According to DFT (PBEsol), Ta2WAl (P4/mmm) has a unit-cell volume (4 atoms) of 66.13 Å³ and a volume per atom of 16.53 Å³.
At the DFT (PBEsol) level, natisite-type Li2TiSiO5 shows a cell volume V (Z = 2) of 181.6 Å³.
According to DFT (r2SCAN), In4Sn4BiSb3 (Pm, No. 6) has a unit cell volume (12 atoms) of 357.4 Å³.
At the SevenNet-0 (machine-learned potential) level, ZnCd2WN4 (Pc) shows a cell volume of 237.0 Å³ and a number of formula units Z of 2.